First-principles data

Task: estimate the r²SCAN result for chromium telluride (Cr$_{5}$Te$_{6}$) (space group P-31c, trigonal).
Answer: unit cell volume (22 atoms) 542.7 Å³ and volume per atom 24.67 Å³

Task: estimate the r²SCAN result for MgHf2Ni9 (space group R-3m).
Answer: unit-cell volume (hexagonal axes, 36 atoms) 445.3 Å³

Q: What does r²SCAN+U give for RuVO$_{2}$F$_{6}$ (space group P2$_{1}$, monoclinic)?
A: The unit-cell volume (20 atoms) is 256.6 Å³ and the volume per atom is 12.83 Å³.

Q: What does GGA-PBEsol give for Al6N2P2SbAs (space group P1)?
A: The unit-cell volume is 212.9 Å³ and the number of atoms in the cell is 12.

Q: What does r²SCAN+rVV10 give for Ba$_{2}$Pt intermetallic (space group P-3m1, trigonal)?
A: The conventional cell volume is 133.9 Å³, the number of atoms in the cell is 3 and the volume per atom is 44.62 Å³.

Q: What does DFT-LDA give for CaMgAuSi2 (space group I-4m2)?
A: The unit cell volume is 184.2 Å³ and the number of formula units Z is 2.

Q: What does SevenNet-l3i5 (machine-learned potential) give for niobium tungsten oxide (NbWO$_{5}$) (space group I4mm, tetragonal)?
A: The cell volume V is 269.6 Å³ and the number of atoms in the cell is 14.

Q: What does GGA-PBEsol give for calcium cadmium phosphide (CaCd$_{2}$P$_{2}$) (space group P-3m1, trigonal)?
A: The cell volume V is 108.5 Å³ and the number of formula units Z is 1.

Task: estimate the GGA-PBE result for dysprosium manganese carbide (DyMn$_{2}$C$_{2}$) (space group Fddd, orthorhombic).
Answer: cell volume (40 atoms) 460.4 Å³ and volume per atom 11.51 Å³

Task: estimate the MACE-MPA-0 (machine-learned potential) result for Y3CoAl3Sn2 (space group P-62m).
Answer: unit-cell volume 193.5 Å³ and number of formula units Z 1

Q: What does r²SCAN give for PuCuAsF (space group P4/nmm, tetragonal)?
A: The cell volume is 132.2 Å³, the number of formula units Z is 2 and the volume per atom is 16.53 Å³.

Q: What does r²SCAN+rVV10 give for Rb$_{3}$AcSb$_{2}$Se$_{6}$ (space group C2/m, monoclinic)?
A: The unit-cell volume (24 atoms) is 775.0 Å³.